formula & symmetry & case & experiment & method & result \\
\hline
ScPd$_9$Au$_2$ & P4/mmm, #123 & - & - & r2SCAN & N(E$_F$) including spin-orbit coupling 0.91 per eV per atom \\
Ti8ON7 & Fm-3m & (100) surface, ending in Ti over Ti2N4 & - & r2SCAN & vacuum work function 2.6 eV \\
gamma-tristrontium tungstate & - & conduction-band electrons & - & r2SCAN + spin-orbit coupling & thermoelectric power at 900 K and a carrier density of 1e+18 cm⁻³ -714 μV K⁻¹; thermoelectric power at 900 K and a carrier density of 1e+19 cm⁻³ -516 μV K⁻¹; thermoelectric power at 900 K and a carrier density of 1e+20 cm⁻³ -317 μV K⁻¹; thermoelectric power at 900 K and a carrier density of 1e+21 cm⁻³ -114 μV K⁻¹ \\
Cs$_4$OI$_2$ & I4/mmm, #139 & - & - & MS-PBEl & effective mass of electrons 0.41 m_0 \\
ordered SrSi$_{0.5}$Ge$_{0.5}$O$_3$ & P4/mmm, #123 & 1/1 superlattice & - & SevenNet-l3i5 (machine-learned potential) & atomic volume 11 Å³/atom \\
MnRuRhSn & F-43m, #216 & - & - & HSE06 & calculated E$_g$ 0.0 eV \\
LaYTe$_6$ & Amm2, #38 & - & - & r2SCAN+rVV10 & shear modulus 24.7 GPa; Young's modulus of elasticity 62.5 GPa; Poisson ratio 0.27; density 6.62 g/cc; hydrostatic bulk modulus 40.3 GPa; A$_U$ 1.8 \\
iridarsenite (iridium diarsenide) & - & evaluated at temperature T = 300 K & - & r2SCAN & ω at 50% κ$_{ph}$ accumulation (100 nm grains) 98 cm-1; ω at 90% κ$_{ph}$ accumulation (100 nm grains) 173 cm-1 \\
NaCaLuZn$_3$O$_6$ & P2$_1$2$_1$2$_1$, #19 & - & - & HSE06 & calculated E$_g$ 3.5 eV \\
Rh$_2$IrO$_6$ & P4$_2$/mnm, #136 & - & - & r2SCAN & cohesive energy per atom with spin-orbit coupling (SOC) 4.77 eV per atom \\
Pt$_2$Ag$_3$ & R-3m, #166 & - & - & r2SCAN & NN Ag–Ag separation 2.81 Å; NN Pt–Pt separation 2.81 Å \\
GeTeS & P2$_1$/c, #14 & - & GeTeS (α): density = 5.1 g/cm³ & r2SCAN+rVV10 & density 4.38 g/cc; energy relative to competing phases 2 meV per atom; E$_{coh}$ 3.43 eV per atom \\